Co5RhO8 [R-3m, #166] / r2SCAN+U / centroid of the Co-projected phonon DOS: 294 1/cm / centroid of the Rh-projected phonon DOS: 274 1/cm / centroid of the O-projected phonon DOS: 521 1/cm
Sr2ThH8 [Immm] / r2SCAN / centroid of the Sr-projected phonon DOS: 123 1/cm / centroid of the Th-projected phonon DOS: 108 1/cm / centroid of the H-projected phonon DOS: 880 1/cm